First-principles data

At the PBEsol+D3 level, CS₂ (space group #64) shows a calculated energy band gap of 3.4 eV.
At the PET-MAD-S 1.6 (machine-learned potential) level, neutral interstitial nitrogen in TiTaAl₄ (space group #63) (36-atom cell, from the pure elements) shows a ΔE_f of -0.8 eV.